r²SCAN with spin–orbit coupling run on ordered Ga0.25Al0.75N in Cm, CB electrons finished: Seebeck coefficient at 900 K and a carrier concentration of 1e+18 cm⁻³ = -476 uV/K, Seebeck coefficient at 900 K and a carrier concentration of 1e+19 cm⁻³ = -282 uV/K, Seebeck coefficient at 900 K and a carrier concentration of 1e+20 cm⁻³ = -114 uV/K
evGW@r²SCAN run on Br6Ni2Zn in P-31m finished: calculated band gap Eg = 5.4 eV
DFT-r2SCAN run on ordered Na0.5Li0.5CrN2 in I-4 finished: enthalpy of formation = -0.5 eV/atom
DFT-r2SCAN run on Al2C3Ti5 MAX phase, single gallium impurity atom (remark: it replaces Al) finished: ΔH_sol at saturation = 0.06 eV, ΔV on adding the solute = -1.0 Å³ per solute atom
r²SCAN+rVV10 run on AgAlP2S6 in C2 finished: bulk modulus K = 36 GPa
DFT-PBEsol run on ordered Fe2Ga0.5Al2.5 in P4/mmm, spins ferromagnetic finished: unit-cell parameter a = 2.915 Å, cell length c = 14.41 Å, mass per unit volume = 5.804 g/cc, mean nearest-neighbour (NN) spacing = 2.469 Å
r²SCAN with HSE06 band edges run on beta-Cs2I4O11, substitutional fluorine impurity at the oxygen site, site 4e at 0.4 0.03 0.61, in equilibrium with the phases into which the crystal would decompose (remark: further charges may be stable) finished: energy of defect formation with the Fermi level at the gap centre = 0.69 eV
DFT-r2SCAN run on IrMg6PdSr2 in Fm-3m finished: nearest-neighbour bond length d(Mg–Ir) = 2.53 Å, nearest-neighbour bond length d(Mg–Pd) = 2.55 Å, nearest-neighbour bond length d(Sr–Mg) = 3.59 Å
r²SCAN with spin–orbit coupling run on MnNbSi in Pnma finished: spin part of the magnetisation = 0.58 T
DFT-r2SCAN run on Al3Mg8 in P-1 finished: stiffness coefficient c44 = 20.4 GPa, stiffness coefficient c55 = 22.6 GPa, stiffness coefficient c66 = 20.7 GPa, stiffness coefficient c14 = 1.2 GPa, stiffness coefficient c15 = 3.8 GPa, stiffness coefficient c16 = 1.0 GPa
DFT-r2SCAN run on PbAl2O4 in Ama2, (010) surface, ending in Pb over 2 O, from the bulk band edges finished: E_vac − E_VBM = 6.2 eV
r²SCAN+U run on Cs2Cu2F7K in I4/mmm finished: enthalpy of formation = -2.5 eV/atom
DFT-r2SCAN run on Al2Ba3In4 in C2/m finished: density of electronic states at εF = 0.54 per eV per atom
DFT-HSE06 run on ordered Hf0.5Zr0.5O2 in P-1, substitutional cobalt impurity at the hafnium site (remark: further charges may be stable) finished: emission bandwidth at 300 K for electron capture by a center of charge -1 = 0.68 eV
DFT-r2SCAN run on AlCr in Fd-3m finished: calculated band gap Eg = 0.6 eV
r²SCAN+rVV10 with HSE06 band edges run on orthorhombic RuP2(101) on tetragonal CdSnAs2(100) finished: valence-band offset (film minus the substrate) = -0.362 eV, conduction-band offset (film minus the substrate) = 0.493 eV
DFT (LDA) run on Au8NbV in Cmmm (remark: doubtful: it includes the strain energy of another functional's geometry) finished: enthalpy of formation = 0.0 eV/atom
DFT-r2SCAN run on AgMnZn6 in P4/mmm finished: C_abs/V of a small sphere in water (400–700 nm) = 13 μm²/μm³, C_abs/V of a small sphere in water (700–1350 nm) = 3.7 μm²/μm³
optPBE-vdW run on Mg2Pt9Sb in P4/mmm, substitutional cadmium impurity at the magnesium site, 1 in 8 finished: substitution energy = 1.8 eV
DFT-r2SCAN run on Ba2IrO12Os3 in C2 finished: enthalpy of formation = -1.6 eV/atom
DFT-r2SCAN run on dicalcium silicide in P6_3/mmc finished: absorptive part of the interband relative permittivity at 0.5 eV = 0.92, absorptive part of the interband relative permittivity at 0.75 eV = 1.9, absorptive part of the interband relative permittivity at 1 eV = 3.0, absorptive part of the interband relative permittivity at 1.25 eV = 5.4, absorptive part of the interband relative permittivity at 1.5 eV = 9.9, absorptive part of the interband relative permittivity at 2 eV = 21
DFT-PBEsol run on OPb2Sc4 in I4/mmm finished: G = 32 GPa, E-modulus = 86 GPa
DFT-r2SCAN run on Cu7AuGa8O16 in C2/m, (130) surface finished: surface energy = 1.0 J m-2
r²SCAN+rVV10 run on glassy HfAlSiON (21.6 at.% Hf, 13.5 at.% Al, 3.5 at.% Si, 42.9 at.% O and 18.4 at.% N) (remark: a learned potential made the glass) finished: dens. = 7.36 g/cc